- CsAgHfCl6 in P-31c: r²SCAN+rVV10 Bader volume averaged over Cs sites 38.9 Å^3, Bader volume averaged over Ag sites 19.7 Å^3, Bader volume averaged over Hf sites 11.5 Å^3, Bader volume averaged over Cl sites 32.6 Å^3
- C3H3MnNaO6 in P213, no. 198: r²SCAN+U+rVV10 Bader volume averaged over Na sites 8.1 Å^3, Bader volume averaged over Mn sites 10.4 Å^3, Bader volume averaged over H sites 7.4 Å^3, Bader volume averaged over C sites 6.4 Å^3, Bader volume averaged over O sites 16.7 Å^3
- Zr2Zn3 in P4/mbm, no. 127: r2SCAN Bader volume averaged over Zr sites 16.5 Å^3, Bader volume averaged over Zn sites 18.6 Å^3
- TbPd2Ge in Pnma, no. 62: r2SCAN Bader volume averaged over Tb sites 16.6 Å^3, Bader volume averaged over Pd sites 20.0 Å^3, Bader volume averaged over Ge sites 16.4 Å^3
- Ti2CSe in P63/mmc, no. 194: r2SCAN Bader volume averaged over Ti sites 9.0 Å^3, Bader volume averaged over C sites 14.0 Å^3, Bader volume averaged over Se sites 21.6 Å^3
- SrCaFe(PO4)2 in P-1, no. 2: r²SCAN+U Bader volume averaged over Sr sites 17.3 Å^3, Bader volume averaged over Ca sites 11.7 Å^3, Bader volume averaged over Fe sites 10.2 Å^3, Bader volume averaged over P sites 2.8 Å^3, Bader volume averaged over O sites 15.0 Å^3
- V4W in R-3m, no. 166: r2SCAN Bader volume averaged over V sites 11.9 Å^3, Bader volume averaged over W sites 21.3 Å^3
- LaNpCl6 in P-6: r²SCAN+U Bader volume averaged over La sites 19.6 Å^3, Bader volume averaged over Np sites 19.9 Å^3, Bader volume averaged over Cl sites 27.4 Å^3
- C16H14N4OS in P-1: r²SCAN+rVV10 Bader volume averaged over C sites 10.2 Å^3, Bader volume averaged over H sites 6.6 Å^3, Bader volume averaged over O sites 16.4 Å^3, Bader volume averaged over N sites 13.0 Å^3, Bader volume averaged over S sites 24.5 Å^3
- La3YIn12 in P4/mmm, no. 123: r2SCAN Bader volume averaged over La sites 23.7 Å^3, Bader volume averaged over Y sites 17.7 Å^3, Bader volume averaged over In sites 27.9 Å^3
- Tl4I3F in Immm: r²SCAN+rVV10 Bader volume averaged over Tl sites 32.2 Å^3, Bader volume averaged over I sites 50.1 Å^3, Bader volume averaged over F sites 17.3 Å^3
- C8H16N2O6 in P21/c, no. 14: r²SCAN+rVV10 Bader volume averaged over C sites 7.8 Å^3, Bader volume averaged over H sites 3.8 Å^3, Bader volume averaged over O sites 17.4 Å^3, Bader volume averaged over N sites 10.6 Å^3
- Pa7Tl in Fm-3m, no. 225: r2SCAN Bader volume averaged over Pa sites 24.7 Å^3, Bader volume averaged over Tl sites 24.5 Å^3
- KTlCl4 in I41/a, no. 88: r²SCAN+rVV10 Bader volume averaged over K sites 20.4 Å^3, Bader volume averaged over Tl sites 20.2 Å^3, Bader volume averaged over Cl sites 33.1 Å^3
- CaP in P-6m2, no. 187: r2SCAN Bader volume averaged over Ca sites 14.5 Å^3, Bader volume averaged over P sites 34.1 Å^3
- Ta3WB4 in Pm, no. 6: r2SCAN Bader volume averaged over Ta sites 12.4 Å^3, Bader volume averaged over W sites 14.1 Å^3, Bader volume averaged over B sites 9.2 Å^3